Li2In3Sn2Pb [Pmmm] was studied in PW91, where its unit cell volume (Z = 1) equals 204.5 Å³ and its volume per atom equals 25.57 Å³.